r2SCAN+U and HSE06 predicts that AlCrMgO4 spinel [Imma, no. 74] has an ion-clamped dielectric constant of 3.43, an ionic permittivity of 4.95, a real part of the refractive index of 1.85, a birefringence δ of 0.112, a reflectivity below the band gap of 0.089 and a high-frequency polarizability α∞ of 7.41 Å³ per formula unit. hybrid DFT (HSE06) gives Ba4Zr3O10 [I4/mmm] an ion-clamped dielectric constant of 4.09, a real part of the refractive index of 2.02, a birefringence δ of 0.009, a reflectivity below the band gap of 0.114 and a high-frequency polarizability α∞ of 32.4 Å³ per formula unit. hybrid DFT (HSE06) gives AgF6Mo [P-1, no. 2] an ion-clamped dielectric constant of 2.54, a real part of the refractive index of 1.59, a birefringence δ of 0.054, a reflectivity below the band gap of 0.053 and a high-frequency polarizability α∞ of 10.1 Å³ per formula unit. hybrid DFT (HSE06) predicts that IrMg3O6 [R-3, no. 148] has an ion-clamped dielectric constant of 5.08, a real part of the refractive index of 2.25, a birefringence δ of 0.074, a reflectivity below the band gap of 0.149 and a high-frequency polarizability α∞ of 14.9 Å³ per formula unit. r2SCAN and r2SCAN+rVV10 gives MgSe7Y4 [Cm, no. 8] an ion-clamped dielectric constant of 7.23, a real part of the refractive index of 2.69, a birefringence δ of 0.100, a reflectivity below the band gap of 0.210, a high-frequency polarizability α∞ of 48.1 Å³ per formula unit and a highest polar longitudinal optical phonon frequency of 275 1/cm. hybrid DFT (HSE06) gives CoO6Rh2Ti [R3, no. 146] an ion-clamped dielectric constant of 7.02, a real part of the refractive index of 2.65, a birefringence δ of 0.002, a reflectivity below the band gap of 0.204 and a high-frequency polarizability α∞ of 16.6 Å³ per formula unit. hybrid DFT (HSE06) gives AgCa2F6 [P-1, no. 2] an ion-clamped dielectric constant of 2.47, a real part of the refractive index of 1.57, a birefringence δ of 0.183, a reflectivity below the band gap of 0.049 and a high-frequency polarizability α∞ of 9.61 Å³ per formula unit. DFT (r2SCAN) predicts that orthorhombic Ba2O4Si has an ion-clamped dielectric constant of 3.35, an ionic permittivity of 12.6, a real part of the refractive index of 1.83, a birefringence δ of 0.029, a reflectivity below the band gap of 0.086 and a high-frequency polarizability α∞ of 11.7 Å³ per formula unit. Experimentally, Ba2O4Si (Pnma) has a refractive index of 1.83 (at 589 nm, greatest principal value).